{"compound": "ScPdAs2", "space_group": "P4/nmm", "method": "PBEsol+DMFT", "γ [mJ/(mol K²)]": 5.224}